Calculated properties

Cs2RbVCl6 (Fm-3m) / r²SCAN+U+rVV10 / magnetic polarization J 0.073 T
Cr1 I8 Li6 (I4/mmm, No. 139) / r²SCAN+U+rVV10 / magnetic polarization J 0.11 T
Fe3 Nb1 V2 (P4/mmm, No. 123) / r²SCAN / magnetic polarization J 0.44 T / degree of spin polarisation at the Fermi energy 15 %
AuBe5-type ZrNi5 (F-43m) / r²SCAN / magnetic polarization J 0.25 T / degree of spin polarisation at the Fermi energy -61 %
Hf2FeIn (P4/mmm) / r²SCAN / magnetic polarization J 0.15 T / degree of spin polarisation at the Fermi energy 36 %
Ce1 Cs1 Se4 Si1 (P2₁2₁2₁, No. 19) / r²SCAN+rVV10 / magnetic polarization J 0.054 T
Ba7Pd2Ag2 (Imm2) / r²SCAN / magnetic polarization J 0.020 T / degree of spin polarisation at the Fermi energy -1 %
Cs3NaMn2I9 (P-3m1) / r²SCAN+U+rVV10 / magnetic polarization J 0.18 T / degree of spin polarisation at the Fermi energy 62 %
Cu1 N1 Ni1 Sr2 (P4/mmm, No. 123) / r²SCAN / magnetic polarization J 0.040 T / degree of spin polarisation at the Fermi energy 0.0 %
Cl5 Cs1 Cu1 Rb2 (I422, No. 97) / r²SCAN+U+rVV10 / magnetic polarization J 0.042 T
Ga2 N1 V4 (I4₁/amd, No. 141) / r²SCAN / magnetic polarization J 0.32 T / degree of spin polarisation at the Fermi energy -15 %
Al1 Fe1 Pd6 (Cmmm, No. 65) / r²SCAN / magnetic polarization J 0.43 T / degree of spin polarisation at the Fermi energy -26 %
Eu1 Ge2 Mo2 N1 (P4/mmm, No. 123) / r²SCAN / magnetic polarization J 0.76 T / degree of spin polarisation at the Fermi energy 23 %
Np2 Se5 (P4₂/nmc, No. 137) / r²SCAN / magnetic polarization J 0.49 T / degree of spin polarisation at the Fermi energy 84 %
Cr(NH3)4(OH)Cl2·2H2O (P-1) / r²SCAN+U+rVV10 / magnetic polarization J 0.15 T
In2 Mn3 O8 (C2/m, No. 12) / r²SCAN+U / magnetic polarization J 0.24 T / degree of spin polarisation at the Fermi energy 100 %